Q: What does G0W0+BSE give for Cl6InNaRb2 (space group Fm-3m)?
A: The binding energy of the lowest direct exciton is 1.092 eV, the reflectance at 589 nm is 6.594 % and the refractive index at 589 nm is 1.691.

Q: What does r2SCAN+rVV10 give for Ac2K3NpSe6 (space group C2/m)?
A: The mean Bader basin volume (K) is 22.0 Å³, the mean Bader basin volume (Ac) is 26.0 Å³, the mean Bader basin volume (Np) is 22.9 Å³ and the mean Bader basin volume (Se) is 42.1 Å³.

Q: What does r2SCAN+rVV10 give for As4Sr3Ta (space group Pnma)?
A: The electrons per atom (filled shells, Ta 5d) is 4.0, the band centre from the Fermi level (filled shells, Ta 5d) is -2.56 eV, the electrons per atom (filled shells, As 4s) is 1.7, the band centre from the Fermi level (filled shells, As 4s) is -10.45 eV, the electrons per atom (filled shells, As 4p) is 4.2 and the band centre from the Fermi level (filled shells, As 4p) is -2.40 eV.

Task: estimate the hybrid DFT (HSE06) result for ClFNa (space group I4/mmm).
Answer: volume 17.8 Å³/atom